compound & space group & method & L* & CIELAB a* (+ red, − green) & b* (CIELAB color) & CIELAB chroma C* \\
\hline
Sc$_5$Cu$_4$Ag & P4/mmm & DFT (r2SCAN) & 68 & 8 & 10 & 13 \\
Zn$_3$Cr$_3$O$_8$ & R$\bar{3}$m & r2SCAN+U & 43 & 1 & -5 & 5 \\
YHfRu$_2$ & Fm$\bar{3}$m & DFT (r2SCAN) & 74 & 0.00 & 9 & 9 \\
YRu$_4$Sn$_6$ & I$\bar{4}$2m & DFT (r2SCAN) & 73 & -2 & -4 & 4 \\
Zr2TaRh & P4/mmm & DFT (r2SCAN) & 80 & 0.00 & 8 & 8 \\
LaNiRhAl2 & P4/nmm & DFT (r2SCAN) & 80 & -2 & 1 & 2 \\
LaEuRu$_4$Si$_4$ & P4/mmm & DFT (r2SCAN) & 74 & -3 & 8 & 8 \\
Hf$_2$Ni & C2/m & DFT (r2SCAN) & 79 & 1 & 2 & 3 \\
HfNiCu & Cmmm & DFT (r2SCAN) & 73 & 1 & -3 & 4 \\
BaCu$_3$Sb$_2$ & C2/m & DFT (r2SCAN) & 71 & 3 & -2 & 4 \\
MgAu2Zn & I-4m2 & DFT (r2SCAN) & 88 & 2 & 3 & 4 \\
HfTiCSb & P$\bar{6}$m2 & DFT (r2SCAN) & 78 & -1 & 14 & 14 \\